formula; symmetry; functional; result
Mg₃Rh₂Si; No. 227; DFT-r2SCAN; "volume of the conventional unit cell 1544 Å³; number of atoms in the cell 96; volume per atom 16.08 Å³"
NdNiSb; No. 129; DFT-r2SCAN; "volume of the conventional unit cell 135.2 Å³; number of formula units Z 2; volume per atom 22.53 Å³"
Ba₃SrCo₂O₉; No. 164; PET-OMat-S (machine-learned potential); "volume of the conventional unit cell 225.3 Å³; number of atoms in the cell 15"
Hg2SSe; P4/mmm; DFT-PBEsol; volume of the conventional unit cell (4 atoms) 86.82 Å³
Ta₂MoS₅Se; No. 8; HSE06+D3(BJ); "volume of the conventional unit cell 322.0 Å³; number of formula units Z 2; volume per atom 17.89 Å³"
MgScIrPt; No. 99; DFT-r2SCAN; "volume of the conventional unit cell 64.28 Å³; number of atoms in the cell 4"
YGaN₂; No. 164; DFT-r2SCAN; "volume of the conventional unit cell 144.6 Å³; number of atoms in the cell 12; volume per atom 12.05 Å³"
AlRhO₃; No. 161; DFT-r2SCAN; volume of the conventional unit cell (hexagonal axes, 30 atoms) 286.8 Å³
HfNb₂As; No. 63; DFT-r2SCAN; volume of the conventional unit cell (Z = 4) 293.6 Å³
sodium hexafluorozirconate(IV); No. 31; DFT-r2SCAN; "volume of the conventional unit cell 233.1 Å³; number of atoms in the cell 18; volume per atom 12.95 Å³"
TiNiGe2; Pmn21; PET-OMat-S (machine-learned potential); volume of the conventional unit cell (Z = 2) 119.6 Å³
RbTlSb₂S₄; No. 5; DFT-PBEsol; volume of the conventional unit cell (Z = 2) 468.4 Å³
ordered Ba₀.₇₅Sr₀.₂₅Mg; No. 123; DFT-r2SCAN; "volume of the conventional unit cell 324.1 Å³; number of atoms in the cell 8"
CoMnF₄; No. 8; r2SCAN+U; "volume of the conventional unit cell (36 atoms) 446.8 Å³; volume per atom 12.41 Å³"
PbAl₂SnO₆; No. 38; DFT-PBEsol; "volume of the conventional unit cell 225.3 Å³; number of atoms in the cell 20"
Ba₅Mg; No. 189; DFT-HSE06; volume of the conventional unit cell (Z = 1) 345.3 Å³
titanium disulphide; No. 58; DFT-PBE; "volume of the conventional unit cell 115.2 Å³; number of atoms in the cell 6"
Sr₄PtPd; No. 2; DFT-HSE06; "volume of the conventional unit cell 240.7 Å³; number of formula units Z 1"
RuPt2Al3; P4/mmm; DFT-r2SCAN; volume of the conventional unit cell (Z = 1) 83.52 Å³
CaYPd₆Au₄; No. 71; DFT-r2SCAN; volume of the conventional unit cell (Z = 2) 451.6 Å³
BAlAsBi; No. 160; PET-MAD-S 1.6 (machine-learned potential); "volume of the conventional unit cell (hexagonal axes) 263.6 Å³; number of formula units Z 3"
SrMnO₂; No. 152; r2SCAN+U; "volume of the conventional unit cell 191.6 Å³; number of formula units Z 3"
trilead tetraoxide; No. 135; DFT-PBEsol; "volume of the conventional unit cell 519.8 Å³; number of atoms in the cell 28"
In2AlGaP3As; Cm; DFT-r2SCAN; "volume of the conventional unit cell 375.9 Å³; number of formula units Z 2"
TiNbGe₄; No. 22; DFT-PBEsol; volume of the conventional unit cell (Z = 4) 376.3 Å³
Ti₂Ni₃Cu₃; No. 155; EAM (force field); volume of the conventional unit cell (hexagonal axes, 24 atoms) 316.8 Å³
tetragonal SiS2; I-42d; DFT-r2SCAN; volume of the conventional unit cell (Z = 4) 267.2 Å³
ScGaN₂; No. 166; DFT-PBEsol; "volume of the conventional unit cell (hexagonal axes) 123.2 Å³; number of formula units Z 3; volume per atom 10.27 Å³"
In2AlSb3; I-4m2; PET-OMat-S (machine-learned potential); "volume of the conventional unit cell 411.3 Å³; number of atoms in the cell 12"
Nb₅Mo₄; No. 139; PET-MAD-S 1.6 (machine-learned potential); "volume of the conventional unit cell 307.8 Å³; number of atoms in the cell 18"
Ta3AsP2; P-6m2; DFT-PBEsol; "volume of the conventional unit cell (Z = 1) 95.80 Å³; volume per atom 15.97 Å³"
TaAl; No. 187; DFT-r2SCAN; "volume of the conventional unit cell 34.08 Å³; number of formula units Z 1; volume per atom 17.04 Å³"